CaPd4In2 [P42/mnm] by r2SCAN+rVV10 -> cell volume 266.8 Å³, number of formula units Z 2
SeF4 [P212121] by r2SCAN+D4 -> volume of the conventional unit cell (Z = 4) 302.8 Å³
PbSnS2 [No. 8] by vdW-DF3-opt2 -> unit cell volume (8 atoms) 201.0 Å³
HfZrGe2O8 [Cm] by r2SCANh+SOC -> volume of the unit cell 290.6 Å³, number of formula units Z 2, volume per atom 12.11 Å³
Zn4SeS3 [P-43m] by r2SCAN -> cell volume V 162.6 Å³, number of formula units Z 1
Mo2CrWMn2Al2 [No. 115] by r2SCAN (remark: doubtful) -> cell volume (Z = 1) 117.5 Å³
Mg4Cd2Te5Se [No. 1] by SevenNet-0 (machine-learned potential) -> conventional cell volume 404.4 Å³, number of atoms in the cell 12
Sc2AlB3N6 [P3m1] by rev-vdW-DF2 -> conventional cell volume (Z = 1) 127.3 Å³
HfSeH2 [No. 160] by TM -> unit cell volume (hexagonal axes) 140.3 Å³, number of atoms in the cell 12
4H-SiC by SevenNet-l3i5 (machine-learned potential) -> unit-cell volume 83.94 Å³, number of formula units Z 4
Hf3Pt [Pm-3n] by r2SCAN -> conventional cell volume 154.8 Å³, number of formula units Z 2, volume per atom 19.35 Å³
SrBaO2 [No. 141] by SOGGA11 -> cell volume 319.4 Å³, number of formula units Z 4